r2SCAN run on CuAu₇Ga₂Sb₂ (space group I4/mmm) finished: Cu 3d projected DOS at the Fermi level (states/eV per Cu atom) = 0.092, Au 5d projected DOS at the Fermi level (states/eV per Au atom) = 0.094, Ga 4s projected DOS at the Fermi level (states/eV per Ga atom) = 0.054, Ga 4p projected DOS at the Fermi level (states/eV per Ga atom) = 0.45, Sb 5s projected DOS at the Fermi level (states/eV per Sb atom) = 0.041, Sb 5p projected DOS at the Fermi level (states/eV per Sb atom) = 0.59